Calculations on K2Co(CO3)2·4H2O in P21/c (temp. 300 K) with r²SCAN+U+rVV10 yield a polycrystalline lattice thermal conductivity (100 nm grain size) of 1.1 W m-1 K-1 and a constant-volume volumetric heat capacity ρc_v of 2.18 MJ/(m³ K).
Calculations on hafnium(IV) sulfate in Pnma (temp. 300 K) with DFT-r2SCAN yield a polycrystalline lattice thermal conductivity (100 nm grain size) of 1.2 W m-1 K-1 and a constant-volume volumetric heat capacity ρc_v of 2.25 MJ/(m³ K).
With DFT-r2SCAN, we obtain for silver zinc phosphate in P21/c (temp. 300 K) a polycrystalline lattice thermal conductivity (100 nm grain size) of 0.76 W m-1 K-1 and a constant-volume volumetric heat capacity ρc_v of 2.10 MJ/(m³ K).